Calculated properties

FeWCl6 (#9) | r²SCAN+U+rVV10 | D_calc: 3.97 g/cc
Ca2CrVO6 (P21/c) | PBE | D_calc: 4.30 g/cc | formation energy with respect to competing phases: 50 meV/atom | cohesive energy (E_coh): 5.81 eV per atom
Li7SrIn (#38) | r2SCAN | D_calc: 1.90 g/cc | cohesive energy (E_coh): 1.77 eV per atom | DOS at the Fermi level: 0.464 per eV per atom
BiPd6Te3 (#12) | r2SCAN | D_calc: 10.15 g/cc | cohesive energy (E_coh): 3.70 eV per atom | DOS at the Fermi level: 0.51 per eV per atom
Ti3VCo8Sn4 (#221) | PBEsol | D_calc: 8.826 g/cc | average nearest-neighbor distance: 2.581 Å | unit cell dimension a: 5.987 Å | mean V–neighbor distance (8 nearest neighbors): 2.569 Å | mean Ti–neighbor distance (8 nearest neighbors): 2.601 Å
CeNb3O9 (#46) | r2SCAN | D_calc: 5.14 g/cc | formation energy with respect to competing phases: 44 meV/atom | cohesive energy (E_coh): 6.83 eV per atom | DOS at the Fermi level: 0.14 per eV per atom
scheelite-type NaBiMo2O8 (#82) | r²SCAN+rVV10 | D_calc: 5.89 g/cc | formation energy with respect to competing phases: -39 meV/atom | cohesive energy (E_coh): 5.29 eV per atom; vs experimental value: density 5.713 g/cm³ (scheelite-type, single crystal, calculated from X-ray cell)
CrSe (#129) | LDA | D_calc: 6.20 g/cc | DOS at the Fermi level: 0.84 per eV per atom; vs experimental value: CrSe (hexagonal, P63/mmc): density 6.1 g/cm³ (298 K)
KRh6Ge4 (#187) | r2SCAN | D_calc: 9.13 g/cc | cohesive energy (E_coh): 4.93 eV per atom | DOS at the Fermi level: 0.47 per eV per atom
TiNb2Mo (#225) | r2SCAN | D_calc: 8.03 g/cc | cohesive energy (E_coh): 5.82 eV per atom | DOS at the Fermi level: 1.05 per eV per atom
RbSrCl3 (#148) | r²SCAN+rVV10 | D_calc: 2.63 g/cc | formation energy with respect to competing phases: 61 meV/atom | cohesive energy (E_coh): 3.97 eV per atom
MnAgZn (Pnma) | r2SCAN | D_calc: 8.10 g/cc | formation energy with respect to competing phases: 70 meV/atom | cohesive energy (E_coh): 2.53 eV per atom | DOS at the Fermi level: 0.32 per eV per atom
Na2PdBr4 (P21/c) | r²SCAN+rVV10 | D_calc: 4.14 g/cc | formation energy with respect to competing phases: 35 meV/atom | cohesive energy (E_coh): 2.97 eV per atom
Cs2Au (#140) | r2SCAN | D_calc: 4.66 g/cc | cohesive energy (E_coh): 1.81 eV per atom
Al2AsP (#166) | PBEsol | D_calc: 3.897 g/cc | average nearest-neighbor distance: 2.548 Å | unit cell dimension a: 3.606 Å | lattice constant c: 18.14 Å | mean distance d_avg of the 6 nearest atoms from the As site: 2.626 Å
Ba3Hg2O5 (P-3m1) | r²SCAN+rVV10 | D_calc: 6.53 g/cc | formation energy with respect to competing phases: 5 meV/atom | cohesive energy (E_coh): 4.24 eV per atom
Ge2HI (#156) | r²SCAN+rVV10 | D_calc: 4.54 g/cc | formation energy with respect to competing phases: 107 meV/atom | cohesive energy (E_coh): 2.99 eV per atom
RbGeH3 (#160) | r²SCAN+rVV10 | D_calc: 2.65 g/cc | cohesive energy (E_coh): 2.55 eV per atom
NaIr2Si2 (#139), no spin | r2SCAN | D_calc: 9.48 g/cc | cohesive energy (E_coh): 5.60 eV per atom | DOS at the Fermi level: 0.445 per eV per atom
Ag2BaPbSe4 (#23) | r2SCAN | D_calc: 6.23 g/cc | formation energy with respect to competing phases: 63 meV/atom | cohesive energy (E_coh): 3.36 eV per atom | DOS at the Fermi level: 0.077 per eV per atom
MgCNi3 (Pm-3m), +2% biaxial strain in the (001) plane | PBEsol | D_calc: 6.394 g/cc | average nearest-neighbor distance: 2.050 Å | smallest first-neighbour distance of carbon: 1.863 Å | longest C bond length in the first coordination shell: 1.924 Å | lattice strain perpendicular to the (001) planes: -1.211 %
SnGe3Se2S2 (Pm), 1 + 1 superlattice | PBEsol | D_calc: 5.226 g/cc | average nearest-neighbor distance: 2.596 Å | unit cell dimension a: 4.058 Å | lattice parameter b: 7.819 Å | lattice constant c: 5.598 Å | lattice angle β of the conventional cell: 91.92 degrees
TiVCl4 (#13) | r²SCAN+U+rVV10 | D_calc: 3.00 g/cc | formation energy with respect to competing phases: 142 meV/atom
SrCoSi3 (#107) | r2SCAN | D_calc: 4.57 g/cc | formation energy with respect to competing phases: 109 meV/atom | cohesive energy (E_coh): 4.46 eV per atom | DOS at the Fermi level: 0.39 per eV per atom